With r²SCAN, we obtain for ScAg2Al in P63/mmc a shear modulus of 46.5 GPa, a Young's modulus of 121 GPa, a Poisson ratio of 0.30, a density of 6.43 g/cm³, a hydrostatic bulk modulus of 99.6 GPa and a universal anisotropy index of 0.16.

With r²SCAN, we obtain for Ti5MoPt2 in I4/mmm a shear modulus of 60.6 GPa, a Young's modulus of 163 GPa, a Poisson ratio of 0.34, a density of 9.48 g/cm³, a hydrostatic bulk modulus of 171 GPa and a universal anisotropy index of 0.22.

With PBEsol, we obtain for LaMgBi2 in P4/nmm a shear modulus of 25 GPa and a Young's modulus of 64 GPa.

With r2SCAN+rVV10, we obtain for Ruddlesden–Popper Ba3Zr2O7 a shear modulus of 72 GPa and a Young's modulus of 183 GPa.

With r²SCAN, we obtain for CuBeSi3As5 in P1 a shear modulus of 56 GPa and a Young's modulus of 138 GPa.

In the lab, SnSO4 (orthorhombic, Pnma) shows a density of 4.15 g/cm³ (298 K). With r2SCAN+rVV10, we obtain for SnSO4 in P-1 a shear modulus of 14.5 GPa, a Young's modulus of 37.0 GPa, a Poisson ratio of 0.28, a density of 4.16 g/cm³, a hydrostatic bulk modulus of 25.2 GPa and a universal anisotropy index of 2.9.

With r²SCAN, we obtain for PrMnB4 in Pbam a shear modulus of 159 GPa, a Young's modulus of 361 GPa, a Poisson ratio of 0.13, a density of 6.19 g/cm³, a hydrostatic bulk modulus of 162 GPa and a universal anisotropy index of 0.18.

Calculations on Ba6NiPd2 in C2/m with r2SCAN+rVV10 yield a shear modulus of 6.2 GPa, a Young's modulus of 16.1 GPa, a Poisson ratio of 0.30, a density of 4.63 g/cm³, a hydrostatic bulk modulus of 12.6 GPa and a universal anisotropy index of 1.2.

With r²SCAN, we obtain for VCo2B4 in Immm a shear modulus of 212 GPa and a Young's modulus of 519 GPa.

With r2SCAN+rVV10, we obtain for KUVO6 in P21/c a shear modulus of 22 GPa and a Young's modulus of 55 GPa.

Calculations on Cu2CoF8 in P-1 with r2SCAN+U+rVV10 yield a shear modulus of 28.7 GPa, a Young's modulus of 73.9 GPa, a Poisson ratio of 0.29, a density of 4.36 g/cm³, a hydrostatic bulk modulus of 40.9 GPa and a universal anisotropy index of 3.1.

With r²SCAN, we obtain for TaW2Mo in Immm a shear modulus of 127 GPa, a Young's modulus of 331 GPa, a Poisson ratio of 0.30, a density of 16.5 g/cm³, a hydrostatic bulk modulus of 280 GPa and a universal anisotropy index of 0.15.